triclinic Mn₄ZnY₂Te₄O₂₄ (P-1), (001) surface, on: cation
functional: r2SCAN+U
adsorption energy of H2O on a metal or metalloid ion: -1.21 eV
adsorption energy of NH3 on a metal or metalloid ion: -1.72 eV
adsorption energy of H2O on a metal or metalloid ion less that of NH3: 0.51 eV